P63/mmc Ti(0001) on Pbcn MgNb2O6(100) by r2SCAN+rVV10 with HSE06 band edges (remark: this method failed a lab check: a barrier's change between two metals on one substrate) => φBn 0.551 eV, φBp 4.63 eV
AlGaN2(0001) contacted by WNi4 by r2SCAN with HSE06 band edges (remark: this method failed its lab check) => φBn 1.28 eV, φBp 2.91 eV
Ir(001) bonded to spinel-structured ZnGa2O4(001) by r2SCAN+rVV10 with HSE06 band edges => φBn 1.54 eV
Cmcm TaB(001) on Fd-3m C(111) by r2SCAN+rVV10 with HSE06 band edges (remark: this method failed a lab check: a barrier's change between two metals on one substrate) => φBn 4.08 eV, φBp 1.22 eV
InGaP2(110) contacted by ZrSi2 by r2SCAN with HSE06 band edges (remark: this method failed a lab check: a barrier's change between two contacts on one III–V crystal; this method failed a lab check: a barrier's change between two nitrides or other such compounds on Si or Ge) => φBn 0.70 eV, φBp 1.03 eV
P63/mmc V2AlC(0001) deposited on F-43m GaAs(111)B by r2SCAN+rVV10 with HSE06 band edges (remark: this method failed a lab check: a barrier's change between two metals on one substrate) => φBn 0.68 eV, φBp 0.63 eV
1L-InSe/Hf(0001) by r2SCAN+rVV10 with HSE06 band edges (remark: the sheet didn't stay whole; this method failed a lab check: a barrier's change between two contacts, against spectra) => φBn 0.793 eV, φBp 1.619 eV
P-6m2 NbN(10-10) on P-4m2 HgCdTe2(001) [zincblende (100)] by r2SCAN+rVV10 with HSE06 band edges (remark: this method failed a lab check: a barrier's change between two metals on one substrate) => φBn 0.572 eV, φBp -0.139 eV
Cmcm ZrGe2(010) deposited on Fm-3m NaCl(100) by r2SCAN+rVV10 with HSE06 band edges (remark: this method failed a lab check: a barrier's change between two metals on one substrate) => φBn 1.21 eV, φBp 5.48 eV
Pm-3m PrCd(110) deposited on P63/mmc CuScO2(11-20) by r2SCAN+rVV10 with HSE06 band edges (remark: this method failed a lab check: a barrier's change between two metals on one substrate; 4f levels left out) => φBn 1.23 eV, φBp 2.42 eV
P-6m2 MoC(10-10) deposited on Cmc21 BaMgF4(010) by r2SCAN+rVV10 with HSE06 band edges (remark: this method failed a lab check: a barrier's change between two metals on one substrate) => φBn 4.74 eV, φBp 4.72 eV
InAs(001) contacted by HfSi by r2SCAN with HSE06 band edges (remark: this method failed a lab check: a barrier's change between two contacts on one III–V crystal; this method failed a lab check: a barrier's change between two nitrides or other such compounds on Si or Ge) => φBn -0.398 eV, φBp 0.647 eV
Cu3Au(111) bonded to fluorite-structured CaF2(111) by r2SCAN+rVV10 with HSE06 band edges => φBn 4.29 eV
Pnma NiSi(111) on P-3m1 Sm2O2S(01-11) by r2SCAN+rVV10 with HSE06 band edges (remark: this method failed a lab check: a barrier's change between two metals on one substrate; 4f levels left out) => φBn 1.53 eV, φBp 2.40 eV
PdGe on AlP(001) by r2SCAN with HSE06 band edges (remark: this method failed a lab check: a barrier's change between two contacts on one III–V crystal; this method failed a lab check: a barrier's change between two nitrides or other such compounds on Si or Ge) => φBn 0.81 eV, φBp 1.45 eV
C2/m Ni3Sn4(100) deposited on P63mc AlN(10-10) by r2SCAN+rVV10 with HSE06 band edges (remark: this method failed a lab check: a barrier's change between two metals on one substrate) => φBn 3.08 eV, φBp 2.56 eV